* C15 GdFe2: r²SCAN intraband plasma frequency 3.26 eV, Fermi-surface rms average of v_F 2.85 ×10⁵ m/s, ρ_0 × λ 15.6 ×10⁻¹⁶ Ω m², spin polarization of the current -32 %
* amorphous Si20.5Al12.2Y3.2O64.1: r2SCAN with HSE06's shift (remark: a learned potential made the glass) calculated Tauc optical gap 6.535 eV, RI at 633 nm 1.591